1. CaCdZn₂S₄ (space group Amm2, No. 38), uniaxial strain ε = -1.5% along [100]: r2SCAN longest Zn–neighbour distance in the first coordination sphere 2.408 angstrom, mean ε_trans 0.443 %